Computed values

Within DFT-r2SCAN, V5Se2S2 (C2/m, monoclinic) is found to have a principal EFG component Vzz at the Se site of 4.16 ×10²¹ V/m², an asymmetry parameter of the electric field gradient at Se of 0.89, a principal EFG component Vzz at the S site of 1.03 ×10²¹ V/m², an asymmetry parameter of the electric field gradient at S of 0.25, a magnitude of the S quadrupole coupling constant of 1.73 MHz and a highest S NQR frequency of 0.872 MHz.
Within DFT-r2SCAN, a (001) slab of Al2GeS (I-42d, tetragonal) (top layer a half-occupied layer of Al, then GeS, from the bulk band edges) is found to have a surface electron affinity (EA) of 4.4 eV.
A complex of a silicon dopant on a gallium site and a beryllium dopant on a gallium site in beta-Ga2O3 was studied in DFT-r2SCAN, where its lowest energy found relative to the nearest-neighbour configuration for defects 4.34 Å apart in charge state 0 equals 0.04 eV.
AgBiTeSe (P6_3mc, hexagonal) was studied in r2SCAN and r2SCAN+rVV10, where its largest ωLO among the polar modes equals 189 cm-1.
Within DFT-HSE06, Ag2NbV2S6 (P-1, triclinic) is found to have a calculated band-gap energy of 0.8 eV.
Within r2SCAN with HSE06 band edges, a largely disordered CdLu electrode on ZrO2, with 2 interfacial O atoms per nm² (remark: a learned potential made the glass; doubtful) is found to have a p-type Schottky barrier height of 4.436 eV.
Within DFT-r2SCAN, a (110) slab of ScTi7O12 (Pca2_1, orthorhombic) is found to have a work function Φ of 3.2 eV.
SrPd2Al9 (I4_1/amd, tetragonal) was studied in DFT-r2SCAN, where its maximum ρλ over the transport axes equals 26.9 ×10⁻¹⁶ Ω m².
Within DFT-r2SCAN, Sr3Pt2 (R-3, rhombohedral) is found to have a mean atomic volume of 30 A^3/atom.
Within sX-LDA, K4Na2PBi (P-6m2, hexagonal) is found to have a calculated lowest direct bandgap of 0.151 eV.
Li2TeO3 (C2/c, monoclinic) (at 300 K) was studied in r2SCAN+rVV10, where its median speed of the phonons responsible for heat conduction along the easiest heat-flow direction equals 2.1 km/s and its median lifetime of heat-carrying phonons along the direction of highest thermal conductivity equals 13 ps.
Within r2SCAN+rVV10, PbCdS2 (P3m1, trigonal) is found to have a lowest zone-center optical phonon frequency (negative if imaginary) of 18.60 cm-1.